compound  space group  method  remark  result
Sr3Rh2Sn4  C2/m  r²SCAN  -  calculated bandgap 0.00 eV
ordered GaP0.25As0.25Sb0.5  Amm2  PBEsol  -  B0 61 GPa
Ag2GaBS4  I-4  self-consistent phonons (a learned potential corrected by r2SCAN, on DFT's structure as the potential relaxed it when warm)  -  temperature above which the structure is dynamically stable by SCPH with a machine-learning potential corrected to r2SCAN 0.0 K; lattice anharmonicity σ at room temperature (SCPH with an r²SCAN-corrected force field, zero-point effects omitted) 0.25; static frequency of the softest cell-doubling mode at room temperature (SCPH, r2SCAN-corrected potential) 34 cm⁻¹; static ω(Γ) of the lowest optical branch at room temperature (SCPH, ML potential corrected to r2SCAN) 34 cm⁻¹; static frequency of the lowest zone-center optical phonon, if polar, at room temperature (SCPH, r2SCAN-corrected potential) 34 cm⁻¹; lowest static phonon frequency in the supercell at room temperature (SCPH, r2SCAN-corrected potential) 27 cm⁻¹
WFeNi6  P4/mmm  PET-OMat-S (machine-learned potential)  -  G_Hill 90.04 GPa; VRH Young's modulus 236.4 GPa; c11 294.5 GPa; c12 167.8 GPa; c13 175.0 GPa; c33 272.8 GPa
La2MnRh3As4  P-4m2  r²SCAN  metallic, and in good metals electrons carry most of the heat  K/G 2.90; longitudinal wave velocity 4.64 km/s; transverse speed of sound 2.26 km/s; Debye velocity 2.53 km/s; ΘD 283 K; glass limit of κ_lat 0.72 W/(m·K)
K4AuOCl  Cmcm  r2SCAN+rVV10  -  electric field gradient Vzz at O 1.49 ×10²¹ V/m²; EFG asymmetry parameter η at the O site 0.09; magnitude of the O quadrupole coupling constant 0.921 MHz; highest pure quadrupole resonance frequency of oxygen 0.276 MHz; electric field gradient Vzz at Cl -0.86 ×10²¹ V/m²; EFG asymmetry parameter η at the Cl site 0.26
NbIr5  Cmmm  MACE-MPA-0 (machine-learned potential)  -  B0 360 GPa
TlCu2NbS4  Ama2  r²SCAN  -  electric field gradient Vzz at Tl -4.19 ×10²¹ V/m²; EFG asymmetry parameter η at the Tl site 0.24; electric field gradient Vzz at Nb -4.43 ×10²¹ V/m²; EFG asymmetry parameter η at the Nb site 0.18; magnitude of the Nb quadrupole coupling constant 34.2 MHz; highest pure quadrupole resonance frequency of niobium 5.69 MHz